Co1 Mn1 Te2 [P-4m2] by r²SCAN+rVV10 => volume dependence of the magnetic moment, ∂ln m/∂ln V 0.35, B 20.2 GPa
TiTaNb [P3m1] by r²SCAN => volume dependence of the magnetic moment, ∂ln m/∂ln V 12.0, B 154 GPa
C1 Ca1 Cu1 Fe1 [P4/nmm] by r²SCAN => volume dependence of the magnetic moment, ∂ln m/∂ln V 8.84, B 74.8 GPa
MgMnP2O7 [P-1] by r²SCAN+U => volume dependence of the magnetic moment, ∂ln m/∂ln V -0.01